DFT results

Task: estimate the r²SCAN+U result for V_O^{×} in SrNiP2O7 (space group #14) (Wyckoff 4e, x = 0.32, y = 0.12, z = 0.55, oxygen-rich growth conditions).
Answer: change of net moment 0.0 μB

Q: What does r²SCAN with HSE06 band edges give for V_Na in Na2LuMoO4(PO4) (space group #73) (optimal growth conditions for forming the defect)?
A: The formation energy with Fermi level in mid gap is 0.59 eV.

Task: estimate the r²SCAN+U result for AgNiInF6 (space group #163).
Answer: computed least direct gap 2.21 eV

Q: What does r²SCAN+rVV10 with HSE06 band edges give for Pm-3m Ni3Si(110) on Fd-3m Mg2GeO4(110) (remark: this method failed a lab check: a barrier's change between two metals on one substrate)?
A: The electron barrier is 1.81 eV and the hole barrier is 3.43 eV.